Computed values

formula & space group & system & functional & remark & result \\
\hline
VPd5Zn & P4/mmm & - & r²SCAN & metallic, and in good metals electrons carry most of the heat & bulk modulus divided by modulus of rigidity 2.42; v_l 4.83 km/s; transverse sound velocity 2.49 km/s; average elastic wave velocity v_m 2.79 km/s; characteristic Debye temperature Θ 335 K; lower limit of lattice thermal conductivity 0.89 W/(m K) \\
SrCa2Ga3 & Cmmm & - & r²SCAN & - & heat of formation -0.43 eV/atom \\
Sb2S6O21 & P-1 & N(O), 2i site, fractional coordinates 0.38, 0.09, 0.09, growth regime where this defect forms most readily & r2SCAN+rVV10 with HSE06 band edges & - & defect formation energy at mid-gap 1.69 eV \\
Zr3IrAl3Si2 & P-62m & - & r²SCAN & - & calculated band gap including spin-orbit coupling 0.00 eV \\